DFT results

* Sn₂Ga₃FeY₃ in P6̄2m: r²SCAN+SOC iron orbital moment m_orb for S ∥ c 0.056 μ_B, Y orbital moment for magnetization along the b axis -0.001 μ_B
* CoLiAs in P4/nmm: r²SCAN+SOC Co orbital moment for magnetization along [1 1̄ 0] 0.047 μ_B, Co orbital moment for magnetization along [110] 0.030 μ_B
* RhV₂Ge in P2₁/m: r²SCAN+SOC Rh orbital moment for magnetization along the b axis 0.010 μ_B
* VS₂ in P6̄m2: r²SCAN+SOC vanadium orbital moment m_orb for S ∥ c -0.008 μ_B, V orbital magnetic moment (spin quantization axis along a) -0.004 μ_B
* VMn4Al3 in P4/mmm: r²SCAN+SOC vanadium orbital moment m_orb for S ∥ c -0.021 μ_B, V orbital magnetic moment (spin quantization axis along a) -0.020 μ_B
* AlRuCrTi in F4̄3m: r²SCAN+SOC Ti orbital magnetic moment (spin quantization axis along a) -0.009 μ_B, Al orbital magnetic moment (spin quantization axis along a) 0.002 μ_B
* Zr4CoAg in P4/mmm: r²SCAN+SOC cobalt orbital moment m_orb for S ∥ c 0.050 μ_B, Co orbital magnetic moment (spin quantization axis along a) 0.056 μ_B
* Rh2FeAl in Fm-3m: r²SCAN+SOC Rh orbital magnetic moment (spin quantization axis along a) 0.027 μ_B, Fe orbital magnetic moment (spin quantization axis along a) 0.055 μ_B
* VPbI₄ in C2/m: r²SCAN+SOC Pb orbital moment for magnetization along the b axis -0.003 μ_B, V orbital moment for magnetization along the b axis 0.011 μ_B
* MnMgLaSi₂ in I4̄m2: r²SCAN+SOC lanthanum orbital moment m_orb for S ∥ c -0.001 μ_B
* Pt₂Rh₂Ni₅ in C2/m: r²SCAN+SOC Rh orbital moment for magnetization along the b axis 0.052 μ_B, Pt orbital moment for magnetization along the b axis 0.097 μ_B, Rh orbital moment for magnetization along [302] 0.032 μ_B, Pt orbital moment for magnetization along [302] 0.099 μ_B
* MgVSn4 in I4/mcm: r²SCAN+SOC vanadium orbital moment m_orb for S ∥ c -0.036 μ_B, V orbital magnetic moment (spin quantization axis along a) -0.029 μ_B
* LiVSi2O6 in C2/c: r²SCAN+SOC V orbital moment for magnetization along the b axis -0.039 μ_B
* PdCoY₂ in P4/mmm: r²SCAN+SOC cobalt orbital moment m_orb for S ∥ c 0.053 μ_B, palladium orbital moment m_orb for S ∥ c -0.001 μ_B, Co orbital magnetic moment (spin quantization axis along a) 0.057 μ_B, Pd orbital magnetic moment (spin quantization axis along a) 0.007 μ_B
* ScHf3Fe8 in R3m: r²SCAN+SOC scandium orbital moment m_orb for S ∥ c -0.005 μ_B, Sc orbital magnetic moment (spin quantization axis along a) -0.003 μ_B
* Co₄YP₂ in P4₂/mnm: r²SCAN+SOC cobalt orbital moment m_orb for S ∥ c 0.063 μ_B, Co orbital magnetic moment (spin quantization axis along a) 0.058 μ_B